r2SCAN+rVV10 gives KCu2InCl6 (space group R-3, #148) an energy above hull of 49 meV/atom, a cohesive energy of 3.24 eV/atom and a density of 3.21 g/cm³.
r2SCAN+U shifted to the HSE06 gap predicts that NiGaBO4 (space group Cmcm, #63) has a refractive index at 589 nm (along a) of 1.88, a refractive index at 589 nm (along b) of 1.90 and a refractive index at 589 nm (along c) of 1.91.
r2SCAN predicts that MgNi2Al (space group P4/mmm, #123) (+1.5% [110] uniaxial strain) has a density of states within about 0.2 eV of the Fermi level of 0.537 states/eV per atom, a mean Fermi velocity of 4.908 10⁵ m/s, an energy relative to the unstrained cell of 1.212 meV/atom and a uniaxial stress, positive in tension of 2.465 GPa.
r2SCAN gives TiRh3Ge2 (space group P63/mmc, #194) a unscreened plasma energy of free electrons of 3.31 eV, a least unscreened plasma energy over polarisations of 1.92 eV, a lowest plasmon of 21.19 eV, a sunlight absorbed by an opaque piece of 45 %, a daylight through a 10 nm film of 14 % and a width of hyperbolic range of 0.07 eV.
r2SCAN with HSE06 band edges gives a strontium interstitial in Sr4Nb2O9 (space group P63/m, #176) (remark: further charges may be stable) a transition level above valence band (+2/+1) of 3.34 eV and a transition level below conduction band (+2/+1) of 2.08 eV.
r2SCAN gives V3Te (space group Pm-3n, #223) (remark: without LO-TO splitting) a highest zone-center phonon frequency of 281 cm-1.
r2SCAN gives VNi5Pt6 (space group Cmmm) a nearest neighbours (Ni–Pt) of 2.59 Å and a nearest neighbours (V–Pt) of 2.60 Å.
r2SCAN predicts that a self-trapped hole (STH) in chalcopyrite ZnSnP2 (space group I-42d, #122) (remark: no self-trapped carrier was found) has a trapping energy of 0.00 eV.